Simulation summary

tetragonal barium tin telluride Ba4SnTe5 [I4, no. 79]
functional: HSE06
high-frequency dielectric constant: 6.43
RI: 2.54
linear birefringence: 0.065
R (below Eg): 0.189
electronic contribution to the polarizability: 63.7 Å³ per formula unit

tetragonal cesium cobalt bromide Cs3CoBr5 [I4/mcm, no. 140]
functional: r²SCAN+U+rVV10 and HSE06
high-frequency dielectric constant: 2.87
vibrational part of the static dielectric constant: 2.69
RI: 1.69
linear birefringence: 0.008
R (below Eg): 0.066
electronic contribution to the polarizability: 31.1 Å³ per formula unit

post-perovskite Fe2O3 [Cmcm]
functional: r²SCAN+U and HSE06
high-frequency dielectric constant: 7.10
vibrational part of the static dielectric constant: 33.5
RI: 2.67
linear birefringence: 0.277
R (below Eg): 0.206
electronic contribution to the polarizability: 7.65 Å³ per formula unit
lab value: Fe2O3 (hematite, R-3c): refractive index = 3.042 (at 589 nm), size of the birefringence = 0.28 (at 589 nm, approximate); Fe2O3 (α, R-3c): electronic permittivity = 6.7 (along c, 298 K, infrared-active phonon modes)

monoclinic AgSb3S5 [C2/m, no. 12]
functional: r2SCAN
remark: has imaginary modes
high-frequency dielectric constant: 16.1
RI: 4.02
linear birefringence: 0.814
R (below Eg): 0.362
electronic contribution to the polarizability: 42.4 Å³ per formula unit
largest ωLO among the polar modes: 330 cm^-1

beta-osmium tetraphosphide
functional: r2SCAN
high-frequency dielectric constant: 14.8
vibrational part of the static dielectric constant: 4.11
RI: 3.85
linear birefringence: 0.150
R (below Eg): 0.345
electronic contribution to the polarizability: 15.4 Å³ per formula unit

triclinic bismuth iron titanium oxide Bi2FeTiO6 [P1, no. 1]
functional: HSE06
high-frequency dielectric constant: 5.81
RI: 2.41
linear birefringence: 0.109
R (below Eg): 0.171
electronic contribution to the polarizability: 19.0 Å³ per formula unit

orthorhombic barium lanthanum gold selenide BaLaAuSe3 [Cmcm, no. 63]
functional: r²SCAN and r²SCAN+rVV10
high-frequency dielectric constant: 7.15
vibrational part of the static dielectric constant: 9.21
RI: 2.67
linear birefringence: 0.181
R (below Eg): 0.208
electronic contribution to the polarizability: 27.1 Å³ per formula unit

monoclinic CaP2O6 (calcium metaphosphate) [P2_1/c, no. 14]
functional: r2SCAN
high-frequency dielectric constant: 2.56
vibrational part of the static dielectric constant: 4.14
RI: 1.60
linear birefringence: 0.019
R (below Eg): 0.053
electronic contribution to the polarizability: 9.38 Å³ per formula unit
lab value: refractive index = 1.596 (β, at 589 nm, greatest principal value)

orthorhombic Ca4MgSi2N6 [Fddd, no. 70]
functional: HSE06
high-frequency dielectric constant: 4.45
RI: 2.11
linear birefringence: 0.024
R (below Eg): 0.127
electronic contribution to the polarizability: 22.4 Å³ per formula unit

monoclinic strontium lanthanum indium telluride Sr2LaInTe4 [P2/m, no. 10]
functional: HSE06
high-frequency dielectric constant: 7.46
RI: 2.73
linear birefringence: 0.208
R (below Eg): 0.215
electronic contribution to the polarizability: 47.6 Å³ per formula unit

orthorhombic barium vanadium oxide Ba2VO4 [Pnma, no. 62]
functional: r²SCAN+U and HSE06
remark: has imaginary modes
high-frequency dielectric constant: 3.75
RI: 1.94
linear birefringence: 0.071
R (below Eg): 0.102
electronic contribution to the polarizability: 13.7 Å³ per formula unit
largest ωLO among the polar modes: 806 cm^-1

triclinic Co2GeF8 [P-1, no. 2]
functional: HSE06
high-frequency dielectric constant: 2.30
RI: 1.52
linear birefringence: 0.019
R (below Eg): 0.042
electronic contribution to the polarizability: 9.16 Å³ per formula unit

hexagonal samarium copper tin sulfide Sm3CuSnS7 [P6_3, no. 173]
functional: HSE06
high-frequency dielectric constant: 6.63
RI: 2.58
linear birefringence: 0.031
R (below Eg): 0.194
electronic contribution to the polarizability: 41.5 Å³ per formula unit

orthorhombic YO(NO3) (yttrium oxide nitrate) [Pcca, no. 54]
functional: r²SCAN and r²SCAN+rVV10
high-frequency dielectric constant: 3.32
vibrational part of the static dielectric constant: 5.90
RI: 1.82
linear birefringence: 0.050
R (below Eg): 0.085
electronic contribution to the polarizability: 7.10 Å³ per formula unit

tetragonal BaTiO3 [P4mm]
functional: HSE06
high-frequency dielectric constant: 4.99
RI: 2.23
linear birefringence: 0.105
R (below Eg): 0.146
electronic contribution to the polarizability: 8.85 Å³ per formula unit
lab value: electronic permittivity = 5.8 (from n squared), refractive index = 2.365 (at 546 nm), size of the birefringence = 0.056 (single crystal, at 546 nm, 298 K)

AsS5F [P1]
functional: r²SCAN and r²SCAN+rVV10
high-frequency dielectric constant: 5.39
vibrational part of the static dielectric constant: 0.87
RI: 2.32
linear birefringence: 0.547
R (below Eg): 0.158
electronic contribution to the polarizability: 22.6 Å³ per formula unit

orthorhombic barium dibromide
functional: HSE06
high-frequency dielectric constant: 3.44
RI: 1.86
linear birefringence: 0.013
R (below Eg): 0.090
electronic contribution to the polarizability: 10.8 Å³ per formula unit
lab value: refractive index = 1.75 (single value)

monoclinic RbSO2F (rubidium fluorosulfite) [P2_1/m, no. 11]
functional: r2SCAN
high-frequency dielectric constant: 2.20
vibrational part of the static dielectric constant: 2.75
RI: 1.48
linear birefringence: 0.074
R (below Eg): 0.038
electronic contribution to the polarizability: 6.55 Å³ per formula unit

BaTi2(P2O7)2 [C2/c]
functional: HSE06
high-frequency dielectric constant: 2.86
RI: 1.69
linear birefringence: 0.043
R (below Eg): 0.066
electronic contribution to the polarizability: 24.9 Å³ per formula unit

scheelite-type barium molybdate(VI)
functional: r²SCANh
high-frequency dielectric constant: 3.27
lowest zone-center optical phonon frequency: 78 cm^-1
highest Γ-point phonon frequency including LO–TO splitting: 930 cm^-1

SrCuScSe3 [Cmcm]
functional: HSE06
high-frequency dielectric constant: 7.05
RI: 2.66
linear birefringence: 0.231
R (below Eg): 0.205
electronic contribution to the polarizability: 21.8 Å³ per formula unit

rhombohedral strontium tin oxide Sr4SnO6 [R-3c, no. 167]
functional: HSE06
high-frequency dielectric constant: 3.48
RI: 1.86
linear birefringence: 0.035
R (below Eg): 0.091
electronic contribution to the polarizability: 18.4 Å³ per formula unit

Ca2Te2O7 [Cm]
functional: HSE06
high-frequency dielectric constant: 3.52
RI: 1.88
linear birefringence: 0.203
R (below Eg): 0.093
electronic contribution to the polarizability: 17.4 Å³ per formula unit

monoclinic yttrium molybdenum nitride YMoN3 [P2_1/m, no. 11]
functional: r2SCAN
remark: has imaginary modes
high-frequency dielectric constant: 7.84
RI: 2.80
linear birefringence: 0.491
R (below Eg): 0.224
electronic contribution to the polarizability: 12.9 Å³ per formula unit
largest ωLO among the polar modes: 937 cm^-1